DFT results

* HfZrO4 in Pc, Sr on Hf's site next to W on Hf's site, an ordered alloy: DFT-r2SCAN (remark: the host may rearrange around Sr_Hf–W_Hf(+2)) metastable (+2/+1) charge transition level above the VBM 0.16 eV
* bromellite (BeO), vacancy-B pair (Va_O–B_Be): DFT-r2SCAN (remark: B_Be–v_O can rearrange into a lower defect) metastable (+3/+2) charge transition level above the VBM 2.52 eV, metastable (+2/+1) charge transition level above the VBM 2.51 eV, metastable (+1/0) charge transition level above the VBM 5.93 eV, metastable (0/-1) charge transition level above the VBM 5.91 eV, metastable (-1/-2) charge transition level above the VBM 7.62 eV
* 4H-SiC in P63mc, Be on Si's site next to interstitial F: DFT-HSE06 (remark: Be_Si–F_i can rearrange into a lower defect) metastable (-2/-3) charge transition level above the VBM 2.38 eV, metastable (-2/-3) charge transition level below the CBM 0.76 eV
* corundum (Al2O3), H-C pair (H_i–C_Al): DFT-HSE06 (remark: C_Al–H_i(-2) has rearranged away from the named sites) metastable (-1/-2) charge transition level above the VBM 5.65 eV, metastable (-1/-2) charge transition level below the CBM 2.46 eV
* Si2N2O in Cmc21, No. 36, vacancy-Al pair (Va_O–Al_Si): DFT-r2SCAN metastable (+1/0) charge transition level above the VBM 1.38 eV, metastable (0/-1) charge transition level above the VBM 1.50 eV
* cubic Sc2O3 in Ia-3, No. 206, H-N pair (H_i–N_O): DFT-HSE06 (remark: N_O–H_i(+5) may not be converged) metastable (+5/+4) charge transition level above the VBM 1.24 eV, metastable (+5/+4) charge transition level below the CBM 4.45 eV
* beta-Si3N4 in P63/m, O on N's site next to interstitial O: DFT-r2SCAN metastable (-2/-3) charge transition level above the VBM 4.21 eV
* InGaZnO4 in P2/m, N on O's site next to Sn on In's site, an ordered alloy: DFT-r2SCAN metastable (+4/+3) charge transition level above the VBM -0.23 eV, metastable (+3/+2) charge transition level above the VBM -0.43 eV, metastable (+2/+1) charge transition level above the VBM -0.37 eV
* diamond (C), C-P pair (C_i–P_C): DFT-HSE06 (remark: P_C–C_i(0) is lower with its parts further apart; the host may rearrange around P_C–C_i(-1)) metastable (0/-1) charge transition level above the VBM 2.08 eV, metastable (0/-1) charge transition level below the CBM 3.23 eV
* argutite (GeO2), Si-N pair (Si_Ge–N_O): PBE0 (remark: N_O–Si_Ge(+4) has rearranged away from the named sites) metastable (+4/+3) charge transition level above the VBM 1.19 eV
* anatase (TiO2), H-N pair (H_i–N_O): DFT-HSE06 (remark: N_O–H_i(+6) may not be converged) metastable (+7/+6) charge transition level above the VBM 0.81 eV, metastable (+7/+6) charge transition level below the CBM 2.83 eV, metastable (+6/+5) charge transition level above the VBM 2.29 eV, metastable (+6/+5) charge transition level below the CBM 1.36 eV
* bixbyite In2O3, O-Hf pair (O_i–Hf_In): DFT-r2SCAN metastable (+1/0) charge transition level above the VBM 1.39 eV, metastable (0/-1) charge transition level above the VBM 1.11 eV
* wurtzite AlN in P63mc, No. 186, Mg-C pair (Mg_Al–C_N): DFT-r2SCAN (remark: C_N–Mg_Al(+4) can rearrange into a lower defect; C_N–Mg_Al(+4) may not be converged) metastable (+4/+3) charge transition level above the VBM 0.20 eV
* quartz (SiO2) in P3221, No. 154, F-As pair (F_i–As_Si): DFT-r2SCAN (remark: the host may rearrange around As_Si–F_i(-2)) metastable (-1/-2) charge transition level above the VBM 4.58 eV